First-principles data

- Pd3InSi4 in R-3m: DFT (r2SCAN) volume of the unit cell (hexagonal axes, 24 atoms) 370.1 Å³, volume per atom 15.42 Å³
- Co6V5Sc2Sb7 in #119: DFT (PBEsol) unit-cell volume 678.4 Å³, number of formula units Z 2, volume per atom 16.96 Å³
- CuNaSi in #62: DFT (r2SCAN) unit cell volume 193.7 Å³, number of formula units Z 4
- Li4Cu5O10 in C2/m: DFT (r2SCAN) cell volume V 365.9 Å³, number of atoms in the cell 38
- GaCd2CuSe4 in #8: WC conventional cell volume (Z = 2) 407.3 Å³
- Mn2MoO6 in P42/mnm: r2SCAN+rVV10 volume of the unit cell (Z = 2) 186.3 Å³
- MgZnO2 in P3m1: PET-OMAD-S (machine-learned potential) conventional cell volume (4 atoms) 47.44 Å³
- L12 SnPd3 in #221: DFT (r2SCAN) volume of the conventional unit cell 64.08 Å³, number of formula units Z 1
- ReNbZr2S8 in #44: rVV10 conventional cell volume (24 atoms) 499.7 Å³
- InCdLiSe3 in #1: DFT (PBEsol) volume of the conventional unit cell 158.9 Å³, number of atoms in the cell 6
- NiAs-type NiTe in P63/mmc: PET-OMAD-S (machine-learned potential) unit cell volume 71.62 Å³, number of atoms in the cell 4, volume per atom 17.91 Å³
- MgAg2SiTe4 in #121: r2SCAN+rVV10 cell volume (16 atoms) 493.1 Å³
- HgAsP in #24: DFT (PBEsol) volume of the unit cell 282.6 Å³, number of formula units Z 4
- VCrLiO6 in #1: r2SCAN+U unit cell volume (Z = 1) 142.7 Å³
- Al2CoTa3C in #227: DFT (PBE) volume of the unit cell (112 atoms) 1564 Å³
- HfNbAg in P4/nmm: SCAN unit cell volume 111.1 Å³, number of formula units Z 2, volume per atom 18.52 Å³